formula, space group, case, theory, remark, result
BaV8O21, "P-1, no. 2", "Ni replacing vanadium, atomic position 2i: 0.46, 0.18, 0.08", r2SCAN with HSE06 band edges, further charges may be stable, E(-1/-2) - E_VBM 1.72 eV; E_CBM - E(-1/-2) 0.69 eV
BPS4, I222, As on S's site, hybrid DFT (HSE06), -, E(+1/0) - E_VBM 0.89 eV; E_CBM - E(+1/0) 2.19 eV; E(0/-1) - E_VBM 2.19 eV; E_CBM - E(0/-1) 0.89 eV
La2NBr2F, "Ibam, no. 72", H in an interstitial position, hybrid DFT (HSE06), -, E(+1/-1) - E_VBM 2.86 eV; E_CBM - E(+1/-1) 0.91 eV
diamond (carbon), -, pair made of Al at a substitutional site and Ge at a substitutional site, hybrid DFT (HSE06), -, E(+1/0) - E_VBM 2.52 eV; E_CBM - E(+1/0) 2.79 eV; E(0/-1) - E_VBM 3.08 eV; E_CBM - E(0/-1) 2.23 eV
B1 magnesium oxide, -, B replacing Mg, PBE0, -, E(+1/0) - E_VBM 6.07 eV; E(0/-1) - E_VBM 6.60 eV
lithium indium diselenide, "Pna21, no. 33", "Se vacancy, Wyckoff position 4a (0.08, 0.63, 0.38)", hybrid DFT (HSE06), -, E(+2/0) - E_VBM 1.08 eV; E_CBM - E(+2/0) 1.57 eV
rutile germanium dioxide, "P42/mnm, no. 136", pair made of Al replacing Ge and Ga replacing Ge, hybrid DFT (HSE06), the host may rearrange around Al_Ge–Ga_Ge(+1), E(+1/0) - E_VBM 0.02 eV; E_CBM - E(+1/0) 3.71 eV
Cd2TeSe, I-42d, interstitial Se, hybrid DFT (HSE06), -, E(+2/0) - E_VBM 0.29 eV; E_CBM - E(+2/0) 1.18 eV
monoclinic Cu2SiS3, -, "S vacancy, Wyckoff position 4a (0.37, 0.42, 0.12)", r2SCAN with HSE06 band edges, further charges may be stable, E(0/-1) - E_VBM 1.77 eV; E_CBM - E(0/-1) 0.68 eV; E(-1/-2) - E_VBM 1.97 eV; E_CBM - E(-1/-2) 0.48 eV
CsOH·2H2O, "Pca21, no. 29", "Ba replacing Cs, Wyckoff position 4a (0.15, 0.4, 0.39)", r2SCAN with HSE06 band edges, further charges may be stable, E(+1/0) - E_VBM 5.20 eV; E_CBM - E(+1/0) 1.23 eV
Ca2ZnN2, "I4/mmm, no. 139", Ca vacancy, r2SCAN with HSE06 band edges, further charges may be stable, E(+2/-2) - E_VBM 0.54 eV; E_CBM - E(+2/-2) 1.11 eV
rock-salt aluminum nitride, -, Ni replacing Al, hybrid DFT (HSE06), -, E(-2/-3) - E_VBM 5.91 eV; E_CBM - E(-2/-3) 0.15 eV
cubic magnesium silicide, -, Li replacing Mg, hybrid DFT (HSE06), -, E(0/-1) - E_VBM 0.03 eV; E_CBM - E(0/-1) 0.54 eV
BeGeN2, Pna21, Sb on Ge's site, hybrid DFT (HSE06), -, E(+1/-1) - E_VBM 3.74 eV; E_CBM - E(+1/-1) 1.29 eV
GaAlSb2, R3m, Ga vacancy, hybrid DFT (HSE06), -, E(0/-1) - E_VBM 0.03 eV; E_CBM - E(0/-1) 1.02 eV
sulvanite-type copper tantalum sulfide, -, H in an interstitial position, hybrid DFT (HSE06), -, E(+1/0) - E_VBM 1.54 eV; E_CBM - E(+1/0) 1.38 eV; E(0/-1) - E_VBM 1.60 eV; E_CBM - E(0/-1) 1.32 eV
sulvanite Cu3VS4, P-43m, V on Cu's site, r2SCAN with HSE06 band edges, -, E(+1/0) - E_VBM 0.86 eV; E_CBM - E(+1/0) 1.18 eV; E(0/-1) - E_VBM 1.72 eV; E_CBM - E(0/-1) 0.32 eV
KAgHfTe2Se, P21/m, "N on Te's site, site 2e at 0.41 0.25 0.63", r2SCAN+rVV10 with HSE06 band edges, -, E(0/-1) - E_VBM 0.03 eV; E_CBM - E(0/-1) 0.59 eV
InNbO4, C2/m, Ni on Nb's site, r2SCAN with HSE06 band edges, further charges may be stable, E(+3/+2) - E_VBM 0.33 eV; E_CBM - E(+3/+2) 4.73 eV; E(-1/-2) - E_VBM 2.16 eV; E_CBM - E(-1/-2) 2.89 eV
γ-bismuth triborate, -, Bi vacancy, r2SCAN with HSE06 band edges, -, E(-2/-3) - E_VBM 1.96 eV; E_CBM - E(-2/-3) 2.97 eV
LuY3O6, "C2, no. 5", Lu self-interstitial, hybrid DFT (HSE06), -, E(+3/+2) - E_VBM 4.01 eV; E_CBM - E(+3/+2) 1.59 eV; E(+2/0) - E_VBM 4.51 eV; E_CBM - E(+2/0) 1.08 eV
chalcopyrite silver indium selenide, -, Ag self-interstitial, hybrid DFT (HSE06), -, E(+1/0) - E_VBM 0.92 eV; E_CBM - E(+1/0) 0.01 eV
BaCuSi2P3, "P21/m, no. 11", "Ge replacing P, Wyckoff 4f, x = 0.38, y = 0.55, z = 0.25", r2SCAN with HSE06 band edges, further charges may be stable, E(0/-1) - E_VBM 0.50 eV; E_CBM - E(0/-1) 0.64 eV
Hf7ZrO16, "P1, no. 1", Hf self-interstitial, hybrid DFT (HSE06), -, E(+4/+3) - E_VBM 3.99 eV; E_CBM - E(+4/+3) 1.92 eV; E(+1/0) - E_VBM 4.42 eV; E_CBM - E(+1/0) 1.49 eV